DFT results

## V2AuAl (space group I4/mmm)
PBEsol results
lowest optical phonon at the zone centre (negative if imaginary): 150.7 cm⁻¹

## La2Fe (space group #62)
r2SCAN results
states at the Fermi level per eV per atom of its element (La 5d): 0.72
states at the Fermi level per eV per atom of its element (La 4f): 0.085
states at the Fermi level per eV per atom of its element (Fe 3d): 0.55

## Na2Ca3Si6O16 (space group P-1)
r2SCAN results
hole mass (along a): 2.3 m_e

## melt-quenched amorphous In17Si22Te61 (at.%)
r2SCAN with HSE06's shift results
remark: a learned potential made the glass; this method failed a lab check: Tauc gap, between like materials
computed Tauc gap: 1.14 eV

## Zr4CSb2As (space group #164)
r2SCAN results
computed band gap with spin-orbit coupling: 0.00 eV

## CsClO3 (space group R3m)
r2SCAN results
elastic constant (C11): 35.7 GPa
elastic constant (C12): 12.3 GPa
elastic constant (C13): 12.0 GPa
elastic constant (C33): 21.8 GPa
elastic constant (C44): 9.8 GPa
elastic constant (C14): -2.0 GPa

## YZrAl2 (space group #47)
r2SCAN results
interband ε2 (0.5 eV): 63
interband ε2 (0.75 eV): 42
interband ε2 (1 eV): 25
interband ε2 (1.25 eV): 21
interband ε2 (1.5 eV): 22
interband ε2 (2 eV): 19

## BaSr2ZrAl2O9 (space group #164), -1% biaxial strain in the (0001) plane
r2SCAN results
remark: without LO-TO splitting
highest zone-center phonon frequency: 789 cm-1